{"compound": "Rh₂NiIn₄", "space_group": "I4/mmm", "method": "HSE06", "E_form [eV/atom]": -0.44}